{"compound": "F2IK2", "space_group": "I4/mmm, #139", "method": "r²SCAN+rVV10", "total magnetic moment per formula unit [μB]": 0.00}
{"compound": "Cu7O48VY24", "space_group": "P1, #1", "method": "r²SCAN+U", "remark": "the magnetic order is undecided", "net magnetic moment [μB/formula unit]": 0.00}
{"compound": "O6PuRa2Zn", "space_group": "Immm, #71", "method": "r²SCAN+U", "net magnetic moment [μB per formula unit]": 0.00}
{"compound": "Al9DyNi3", "space_group": "R32, #155", "method": "DFT (r2SCAN)", "remark": "4f moments left out", "magnetic moment [μB/formula unit]": 0.00}